Calculated properties

Within MPB, on r²SCAN with the gap of HSE06, LaYMgSiO6 [P21] is found to have a min. wavelength for anomalous dispersion (negative β$_{2}$) in a waveguide of 513 nm.